DFT results

Ca1 F4 Fe1 in #15 / r2SCAN+U / electron mass (at 8° from c) 4.2 m_e / electron mass (at 8° from the normal to the bc plane) 7.6 m_e / electron mass (along b) 10 m_e